Computed values

K2Sc6Te9 in P63/mcm
functional: r²SCAN+rVV10
surface energy for the energetically favored orientation and termination: 0.29 J/m^2
work function of the most stable termination of the lowest-energy surface: 2.54 eV

CaAg3In2 in P6/mmm
functional: r²SCAN
surface energy for the energetically favored orientation and termination: 0.67 J/m^2

RaTa18Mo16As4 in P4/mmm
functional: r²SCAN+rVV10
surface energy for the energetically favored orientation and termination: 0.81 J/m^2